Q: What does a learned potential, harmonic, on a structure that the potential relaxed and DFT didn't give for CuGa4 (I4/mmm, tetragonal)?
A: The ω_upper/ω_lower of the lowest phonon gap (MLIP, 1 if none) is 1.12, the zero-point energy from a machine-learned potential is 23.4 meV per atom and the MLIP vibrational entropy S_vib at 298 K is 205.0 J/(mol K).

Task: estimate the DFT-r2SCAN result for CaAl2O(BO3)2 (R-3c, rhombohedral).
Answer: phonon entropy at 50 K 10 J/(mol K), phonon entropy at 100 K 42 J/(mol K), phonon entropy at 200 K 113 J/(mol K), phonon entropy at 298 K 176 J/(mol K), phonon entropy at 600 K 330 J/(mol K) and phonon entropy at 1000 K 466 J/(mol K)